First-principles data

| Compound | Space group | Functional | Surface energy by the RPA [J/m²] |
|---|---|---|---|
| PtAlO2 | R-3m | RPA on RPBE's orbitals, for r2SCAN's lowest face | 1.55 |